First-principles data

| Compound | Symmetry | System | Functional | Remark | Result |
|---|---|---|---|---|---|
| melt-quenched amorphous Sr20Ti20O60 | - | point defect O_i, mean over sites | r2SCAN | the same calculation in HSE06 failed its lab check; a learned potential made the glass | E(+/0) - E_VBM 0.52 eV; E(0/-) - E_VBM 1.50 eV; E(-/2-) - E_VBM 0.87 eV; E(0/2-) - E_VBM 1.19 eV |
| SrCaSe2 | P4/nmm | point defect Sr_i | r²SCAN+rVV10 with HSE06 band edges | further charges may be stable | E(2+/+) - E_VBM 2.87 eV; E_CBM - E(2+/+) 0.13 eV |
| diamond cubic Si | Fd-3m | interstitial F | r2SCAN | - | E(+/-) - E_VBM 0.55 eV |
| melt-quenched amorphous Ge33.33O66.67 | - | point defect Si_Ge, mean over sites | HSE06 | this method failed its lab check; a learned potential made the glass; the carrier often lies away from the defect; often metastable | E(0/2-) - E_VBM 5.18 eV; E_CBM - E(0/2-) 0.04 eV |
| polar orthorhombic ZrO2 | - | point defect C_Zr | r²SCAN with HSE06 band edges | further charges may be stable | E(0/2-) - E_VBM 4.07 eV; E_CBM - E(0/2-) 1.43 eV |
| hexagonal La2O3 | P-3m1 | Ta on La's site | HSE06 | further charges may be stable | E(2+/0) - E_VBM 4.28 eV; E_CBM - E(2+/0) 1.00 eV; E(0/2-) - E_VBM 4.71 eV; E_CBM - E(0/2-) 0.57 eV; E(2-/3-) - E_VBM 4.76 eV; E_CBM - E(2-/3-) 0.52 eV |
| C10H6N2O4 | P-1 | point defect F_O, site 2i at 0.29 0.43 0.92 | HSE06 | - | E(+/0) - E_VBM 0.58 eV; E_CBM - E(+/0) 2.26 eV |
| Li7TaO6 | R3 | point defect Cl_O, site 9b at 0.06 0.35 0.93 | HSE06 | - | E(+/0) - E_VBM 5.14 eV; E_CBM - E(+/0) 0.95 eV |
| stannite Cu2ZnGeSe4 | I-42m | Pr on Cu's site | r²SCAN with HSE06 band edges | further charges may be stable; 4f levels left out | E(2+/0) - E_VBM 0.67 eV; E_CBM - E(2+/0) 0.13 eV |
| beta-ZnP2 | P21/c | Zn vacancy, site 4e at 0.08 0.25 0.39 | r²SCAN with HSE06 band edges | further charges may be stable | E(0/-) - E_VBM 0.26 eV; E_CBM - E(0/-) 1.19 eV; E(-/2-) - E_VBM 0.80 eV; E_CBM - E(-/2-) 0.65 eV |
| trigonal Se | P3121 | Se vacancy | HSE06 | From another starting structure this defect rearranged the whole cell, so a lower form exists, its energies are upper limits, and its levels may be wrong | E(2+/+) - E_VBM 0.05 eV; E_CBM - E(2+/+) 1.52 eV; E(+/0) - E_VBM 0.45 eV; E_CBM - E(+/0) 1.12 eV; E(0/-) - E_VBM 0.53 eV; E_CBM - E(0/-) 1.04 eV |
| Cd3BeTe4 | P-43m | point defect Cd_i | DD-RSH-CAM | further charges may be stable | E(2+/0) - E_VBM 1.31 eV; E_CBM - E(2+/0) 1.14 eV |